Compound, Space group, Theory, Permittivity at 633 nm (ε1), Permittivity at 633 nm (ε2)
monoclinic Ni1 Si3 Ti3, C2/m, DFT (r2SCAN), 2.3, 20
tetragonal As2 Mn1 Rb1 Ru1, I-4m2, DFT (r2SCAN), 1.6, 10
cubic Ca1 Pd1 Pt1 Sc1, F-43m, DFT (r2SCAN), -6.6, 10
hexagonal titanium monophosphide, P6_3/mmc, DFT (r2SCAN), -1.2, 18
ScTe2, C2/m, r2SCAN+rVV10, 16, 15
triclinic Au1 Cu1 Sn3, P-1, DFT (r2SCAN), -26, 19
orthorhombic Sn5 Y2, Pmmn, DFT (r2SCAN), -6.5, 20
rhombohedral Al6 Pd1 Si4 Y2, R-3m, DFT (r2SCAN), 8.3, 24
tetragonal Au4 Mg1 Si3 Y2, P-4m2, DFT (r2SCAN), 3.1, 15
Y2MgNi3Ge4, P-4m2, DFT (r2SCAN), 0.46, 14
tetragonal Ba2 Pd4 Pt1 Sb3, P-4m2, DFT (r2SCAN), -1.3, 12
TiZn2Si, P4/mmm, DFT (r2SCAN), 10, 19
Co4Ni5, I4/mmm, DFT (r2SCAN), -12, 22
cubic Ag3 Hf1 S4, P-43m, r2SCAN+rVV10, 3.5, 0.43
Ir2AuBe3, P4/mmm, DFT (r2SCAN), -3.7, 10
orthorhombic Sn4 Y1, Imma, DFT (r2SCAN), -23, 25